| formula | space group | functional | result |
|---|---|---|---|
| Ga2Ti5N3 | R-3m | r2SCAN | volume of the unit cell (hexagonal axes, Z = 3) 366.0 Å³ |
| Al9NiPt5 | R3 | r2SCAN | volume of the unit cell (hexagonal axes, Z = 3) 701.1 Å³ |
| IrRh8 | I4/mmm | PET-OMAD-S (machine-learned potential) | cell volume 243.9 Å³; number of formula units Z 2 |
| PdPb2 | I4/mcm | r²SCAN+D4 | cell volume V (12 atoms) 280.1 Å³ |
| AcFe9Si4 | I4/mcm | r2SCAN | cell volume (56 atoms) 776.2 Å³; volume per atom 13.86 Å³ |
| CuPN2 | I-42d | r²SCAN+rVV10 | volume of the conventional unit cell (16 atoms) 152.0 Å³ |
| RuSi2 | Fm-3m | r2SCAN | unit cell volume (Z = 4) 178.8 Å³ |
| AgBiO2 | P63/mmc | r2SCAN | volume of the conventional unit cell (Z = 2) 147.0 Å³ |
| Bi3Te2S | P-3m1 | PBE+D3(BJ) | volume of the conventional unit cell (Z = 2) 375.3 Å³; volume per atom 31.28 Å³ |
| AlGaAs2 | P-4m2 | PET-OMat-S (machine-learned potential) | unit cell volume 284.1 Å³; number of formula units Z 3; volume per atom 23.68 Å³ |
| CaY2Te4 | P2/m | r2SCAN | unit cell volume (Z = 1) 244.7 Å³; volume per atom 34.96 Å³ |
| TaRh | P4/mmm | LDA | cell volume (2 atoms) 30.22 Å³ |